| crystal | space group | theory | result |
|---|---|---|---|
| MoW3Te8 | Pm | PBE+D3(BJ) | unit cell volume (12 atoms) 296.0 Å³; volume per atom 24.67 Å³ |
| C9H3Cl3O3 | P212121 | r2SCAN+rVV10 | unit cell volume (72 atoms) 975.6 Å³ |
| GaAlO3 | R3c | SevenNet-0 (machine-learned potential) | unit cell volume (hexagonal axes, 30 atoms) 280.6 Å³ |
| CsSbF6 | Fm-3m | HSE06 | unit cell volume 937.8 Å³; number of atoms in the cell 32 |
| GaCuBr4 | P-42c | r2SCAN+rVV10 | unit cell volume 334.9 Å³; number of formula units Z 2 |
| AgNa4KSb2 | R-3m | PBEsol | unit cell volume (hexagonal axes) 696.7 Å³; number of formula units Z 3 |
| MnSb4 | P-1 | MACE-MPA-0 (machine-learned potential) | unit cell volume (5 atoms) 136.6 Å³ |
| CoSi26C27 | F-43m | r2SCAN | unit cell volume (Z = 4) 2236 Å³; volume per atom 10.35 Å³ |